formula, symmetry, system, theory, remark, result
Ta4RhIr3, Pmmm, -, r²SCAN, -, density of electronic states at ε_F 0.70 per eV per atom
GaCuSiSe4, No. 82, negative charge carriers (e⁻), r²SCAN + spin-orbit coupling, -, maximum power factor divided by relaxation time at 300 K 6.2 ×10¹⁰ W/(m K² s); maximum power factor divided by relaxation time at 600 K 21 ×10¹⁰ W/(m K² s); maximum power factor divided by relaxation time at 900 K 39 ×10¹⁰ W/(m K² s)
ZnZr5, No. 189, "[1-100], [11-20] shear strain component = +0.75%", r²SCAN, without LO-TO splitting, highest optical phonon frequency at Γ 198 cm-1
V2NbS3, No. 155, -, PET-OMAD-S (machine-learned potential), -, atomic volume 13.6 Å³ per atom
Ga2Ca5, No. 72, -, r²SCAN, -, ε_1 at 633 nm -5.2; ε″(633 nm) 18
AuAgTi, No. 129, -, r²SCAN, -, wavelength of the dip in R(λ) 470 nm; dip reflectivity R_dip 53 %
BiAg2S3, No. 2, -, r²SCAN, -, density of states at the Fermi level with spin-orbit coupling 0.40 per eV per atom
Pd3RhLa2Si4, No. 115, -, r²SCAN, -, atomic volume 18.1 Å³ per atom
CuPd3Fe, No. 63, -, r²SCAN, -, C44 97.6 GPa; C55 82.1 GPa; C66 96.5 GPa
NiGe2, No. 127, -, r²SCAN, -, atomic volume 14.9 Å³ per atom
In3Mg2Ca, No. 194, -, r²SCAN, -, nearest-neighbour In–In distance 2.97 angstrom; shortest Mg–In distance 3.01 angstrom; shortest Ca–In distance 3.30 angstrom
CdBe4Ta2Hf10Si8Te4, No. 12, -, r²SCAN+rVV10, -, magnetization M 0.00 μB/atom
CsSrAsCl6, P312, -, r²SCAN+rVV10, -, shortest As–Cl distance 2.51 angstrom; shortest Sr–Cl distance 2.87 angstrom; shortest Cs–Cl distance 3.43 angstrom
Fe9Ge, C2/m, at 10 GPa, HSE06, -, magnetization M 2.49 μB/atom
CaAg2PuS4, I-4m2, -, r²SCAN, -, atomic volume 21.8 Å³ per atom
NpScBaO6, No. 163, -, HSE06, -, calculated minimum vertical gap between the valence and conduction bands 3.12 eV; calculated energy gap including spin-orbit interaction 2.81 eV; calculated minimum direct band gap with spin-orbit coupling 2.81 eV
PbCs2F6, No. 164, at a pressure of 3 GPa, r²SCAN, -, lowest zone-centre optic mode frequency (negative when imaginary) 75.69 cm-1; ⟨ε_∞⟩ 2.484; long-wavelength index of refraction (isotropic average) 1.576
MoAlO3, No. 11, at a temperature of 300 K, r²SCAN+U, -, median heat-carrier speed in the least thermally conductive direction 2.3 km/s; median lifetime of phonons carrying heat along the worst-conducting direction 47 ps
Fe2Pu, No. 194, -, r²SCAN, "doubtful: the cells may be in different spin or electronic states, so their differences needn't come from the stated change", electronic density of states near the Fermi level (within about 0.4 eV) 2.154 states/eV per atom
MnPd2Li, Fm-3m, -, LDA (VWN), -, magnetization M 1.10 μB/atom
Al2CuCoRu2Ti2, No. 115, -, r²SCAN, without LO-TO splitting, highest optical phonon frequency at Γ 378 cm-1
RhMoP, No. 62, -, r²SCAN, -, "temperature coefficient of resistivity at 300 K 0.38 % per K; electrical resistivity at 77 K 7.4 μΩ cm; ρ_wire (8 nm, 300 K, best of three axes) 54 μΩ cm; current-weighted MFP at 300 K 5.4 nm; transport relaxation time τ_tr (Drude model, 300 K) 15 fs; electronic thermal conductivity κ_e at 300 K estimated using the Wiedemann-Franz law 12 W/(m K)"
Hf2Ba3O7, No. 139, +1.5% biaxial (100) strain at constant perpendicular cell length, evGW0@r²SCAN, -, calculated band gap E_g 5.01 eV
Mg14CuCaO16, No. 47, at a temperature of 300 K, r²SCAN, -, phononic part of the thermal conductivity 18 W/(m K); lattice thermal conductivity without isotope scattering 19 W/(m K); lattice thermal conductivity at a crystallite size of 100 nm 8.2 W/(m K); lattice heat diffusivity 5.6 mm²/s; volumetric heat capacity at constant volume 3.26 MJ/(m³ K); anharmonic phonon line width in % of frequency (heat-capacity-weighted average) 1.3